Task: estimate the r2SCAN result for Ca₃Ce₂HfP₆ [C2/m, #12].
Answer: hole mass (along b) 0.84 m_e, hole mass (along a) 0.84 m_e and hole mass (normal to the ab plane) 1.3 m_e

Q: What does r²SCAN+rVV10 give for Sr₄BiSbO [Cmcm, #63]?
A: The hole mass (along a) is 0.34 m_e, the hole mass (along c) is 0.34 m_e and the hole mass (along b) is 1.5 m_e.

Task: estimate the r²SCAN+U result for Ba₃Mn₂PtO₉ [R-3m, #166].
Answer: hole mass (in the ab plane) 5.4 m_e and hole mass (along c) 2.7 m_e

Task: estimate the r2SCAN result for Li2O2 [P42/mnm].
Answer: hole mass (in the ab plane) 2.7 m_e and hole mass (along c) 3.4 m_e

Task: estimate the r²SCAN+rVV10 result for Li₂HfCl₆ [P-31c, #163].
Answer: hole mass (in the ab plane) 4.8 m_e and hole mass (along c) 0.74 m_e

Q: What does r²SCAN+rVV10 give for C₁₆H₈O₈Th [C2/c, #15]?
A: The hole mass (at 2° from c) is 1.3 m_e, the hole mass (along b) is 22 m_e and the hole mass (at 2° from the normal to the bc plane) is 25 m_e.

Q: What does r2SCAN give for Ba₃Bi₂O₆ [I4/mmm, #139]?
A: The hole mass (in the ab plane) is 0.16 m_e.

Q: What does r2SCAN give for Sr₂AgCuSe₂F₂ [P-4m2, #115]?
A: The hole mass (in the ab plane) is 0.74 m_e.

Task: estimate the r²SCAN+rVV10 result for Rb2LiInAs2 [Ibam].
Answer: hole mass (along a) 0.45 m_e, hole mass (along c) 0.71 m_e and hole mass (along b) 5.1 m_e

Q: What does r²SCAN+rVV10 give for In₃SBr₇ [P3m1, #156]?
A: The hole mass (in the ab plane) is 7.0 m_e and the hole mass (along c) is 2.7 m_e.

Q: What does r²SCAN+rVV10 give for C₁₃H₁₀Cl₂O₃S [P-1, #2]?
A: The hole mass (at 18° from a) is 8.9 m_e, the hole mass (at 17° from [011]) is 24 m_e and the hole mass (at 23° from b) is 46 m_e.

Q: What does r²SCAN+rVV10 give for MnN₂Br₂ [C2/m, #12]?
A: The hole mass (along b) is 0.88 m_e and the hole mass (at 2° from a) is 30 m_e.

Task: estimate the r²SCAN+rVV10 result for Cs₂NaTl₃Cl₆ [C2/m, #12].
Answer: hole mass (at 4° from [101]) 2.5 m_e, hole mass (along [10−1]) 3.6 m_e and hole mass (along b) 4.1 m_e

Task: estimate the r2SCAN result for Zn2Ge3O8 [C2/m].
Answer: hole mass (along b) 0.89 m_e and hole mass (at 3° from a) 2.6 m_e

Q: What does r2SCAN give for Mg₂CrN₃ [Cmc2₁, #36]?
A: The hole mass (along b) is 4.7 m_e, the hole mass (along c) is 4.8 m_e and the hole mass (along a) is 4.9 m_e.

Q: What does r²SCAN+rVV10 give for ordered Cs₀.₅Rb₀.₅SnBi [P3m1, #156]?
A: The hole mass (in the ab plane) is 0.27 m_e and the hole mass (along c) is 0.12 m_e.

Task: estimate the r2SCAN result for Ra₂PtH₄ [I4/mmm, #139].
Answer: hole mass (in the ab plane) 0.94 m_e and hole mass (along c) 5.7 m_e

Q: What does r²SCAN+U give for RbK₂GdCr₂O₈ [C2, #5]?
A: The hole mass (at 3° from the normal to the bc plane) is 3.2 m_e, the hole mass (along b) is 6.0 m_e and the hole mass (at 3° from c) is 25 m_e.

Task: estimate the r2SCAN result for ordered Cd₀.₅Zn₀.₅Se₀.₅S₀.₅ [R3m, #160].
Answer: hole mass (in the ab plane) 0.53 m_e and hole mass (along c) 3.0 m_e

Task: estimate the r2SCAN result for Sr2AlO3F [P4/nmm].
Answer: hole mass (in the ab plane) 0.88 m_e

Q: What does r²SCAN+U give for Fe(SeO₄)F [P-1, #2]?
A: The hole mass (at 18° from [1−1−1]) is 2.5 m_e, the hole mass (at 12° from [110]) is 4.7 m_e and the hole mass (at 4° from [01−1]) is 13 m_e.

Task: estimate the r2SCAN result for Na₃PdRh₃S₈ [R-3m, #166].
Answer: hole mass (in the ab plane) 2.0 m_e and hole mass (along c) 1.9 m_e

Task: estimate the r2SCAN result for CsCuF6 [R-3m].
Answer: hole mass (in the ab plane) 8.9 m_e and hole mass (along c) 5.1 m_e

Q: What does r²SCAN+rVV10 give for PaNBr [R-3m, #166]?
A: The hole mass (in the ab plane) is 3.1 m_e and the hole mass (along c) is 24 m_e.